Computed values

Task: estimate the DFT-r2SCAN result for In3TaTi6 [No. 11].
Answer: volume 18.5 Å³ per atom

Q: What does r²SCAN+U give for Ba3CoPu2O9 [P-3m1]?
A: The electron mass (in the ab plane) is 21 m_e.

Task: estimate the DFT-HSE06 result for ordered Sn0.25Si0.75 [No. 8].
Answer: shortest distance from Sn to its first shell of neighbours 2.555 Å and longest distance from Sn to its first shell of neighbours 2.601 Å

Task: estimate the r²SCAN shifted to the HSE06 gap result for TeO3 [Pna21].
Answer: refractive index at long wavelengths 2.02, electronic permittivity 4.08, refractive index at 589 nm 2.09, birefringence at long wavelengths 0.061, birefringence at 589 nm 0.061 and Abbe number 19

Task: estimate the DFT-r2SCAN result for Cd5Au3 [No. 140].
Answer: plasma frequency 5.17 eV, rms Fermi velocity 11.7 ×10⁵ m/s, resistivity times mean free path 23.0 ×10⁻¹⁶ Ω m², lowest plasma frequency 5.15 eV, highest plasma frequency 5.19 eV and resistivity times mean free path along best axis 21.3 ×10⁻¹⁶ Ω m²

Task: estimate the DFT-r2SCAN result for G-La2Si2O7 [No. 14].
Answer: hydrostatic bulk modulus 86.2 GPa

Q: What does r²SCAN with HSE06 band edges give for a H_i center in PdZnF6 [No. 148]?
A: The unpaired electrons (charge +1) is 0.00, the unpaired electrons (charge 0) is 1 and the unpaired electrons (charge -1) is 2.

Task: estimate the DFT-r2SCAN result for Pd4Te(100) surface [No. 43].
Answer: work function 4.76 eV